* tetragonal Rb3NbO8 (space group I-42m, tetragonal): PBEsol unit cell volume 395.9 Å³, number of formula units Z 2, volume per atom 16.50 Å³
* cubic La7AgMn8O24 (space group Pm-3m, cubic): r2SCAN+U unit cell volume 467.2 Å³, number of formula units Z 1, volume per atom 11.68 Å³
* full-Heusler LiIrGa2: PBE unit cell volume (16 atoms) 227.2 Å³
* fcc Ca (space group Fm-3m, cubic): PET-OMat-S (machine-learned potential) unit cell volume 168.2 Å³, number of atoms in the cell 4
* rhombohedral WF3 (space group R32, rhombohedral): r2SCAN+U unit cell volume (hexagonal axes) 352.3 Å³, number of formula units Z 6
* tetragonal Ti3Cu (space group P4/mmm, tetragonal): r2SCAN unit cell volume 64.08 Å³, number of atoms in the cell 4, volume per atom 16.02 Å³
* tetragonal SrAg2Au4 (space group I4/mmm, tetragonal): r2SCAN unit cell volume 284.3 Å³, number of formula units Z 2
* monoclinic Pt2ThSe2S2 (space group C2/c, monoclinic): r2SCAN+rVV10 unit cell volume (28 atoms) 589.4 Å³